Calculated properties

Hf2TiTe6 (space group C2/m) was studied in BEEF-vdW, where its unit cell volume (Z = 2) equals 559.9 Å³.
ZrSn2O6 (space group P42/mnm) was studied in r2SCAN, where its unit cell volume (Z = 2) equals 222.8 Å³.
BaZnGa (space group Imm2) was studied in r2SCAN, where its unit cell volume (12 atoms) equals 315.7 Å³.
SmTiO₂S (space group P4/mmm) was studied in MACE-MPA-0 (machine-learned potential), where its unit cell volume equals 74.21 Å³ and its number of formula units Z equals 1.
Within RPBE, KBiHf₂O₆ (space group Pmm2) is found to have a unit cell volume (Z = 1) of 148.2 Å³ and a volume per atom of 14.82 Å³.
BiTe₂I₄ (space group P1̄) was studied in PET-OMat-S+D3(BJ) (machine-learned potential), where its unit cell volume (14 atoms) equals 583.2 Å³ and its volume per atom equals 41.65 Å³.
Within LDA, cubic perovskite BaFeO₃ is found to have a unit cell volume (Z = 1) of 57.37 Å³.
YZrNb₂Ge₂ (space group P4mm) was studied in HSEsol, where its unit cell volume equals 115.7 Å³ and its number of formula units Z equals 1.
Ba₂FeRuO₆ (space group I4/mmm) was studied in r2SCAN+U, where its unit cell volume (40 atoms) equals 518.4 Å³.
Within r2SCAN+SOC, Ta₂ZrV₂N₅ (space group P3m1) is found to have a unit cell volume (10 atoms) of 101.9 Å³.
Within RPBE, fluorite-type strontium bromide is found to have a unit cell volume (Z = 4) of 443.2 Å³ and a volume per atom of 36.94 Å³.
Within PET-OMat-S (machine-learned potential), MoRh₅ (space group Cm) is found to have a unit cell volume (Z = 2) of 171.3 Å³.
Within r2SCAN, Sr₃CoNbN₄ (space group P2₁/c) is found to have a unit cell volume (36 atoms) of 618.1 Å³.
Within r2SCAN, RbYO2 (space group R-3m) is found to have a unit cell volume (hexagonal axes, Z = 3) of 205.0 Å³.
Within PBEsol, ordered Hf₀.₅Zr₀.₅O₂ (space group P4̄m2) is found to have a unit cell volume (6 atoms) of 65.66 Å³ and a volume per atom of 10.94 Å³.
Within r2SCAN, Ba2WO3F4 (space group Cc) is found to have a unit cell volume of 629.2 Å³ and a number of atoms in the cell of 40.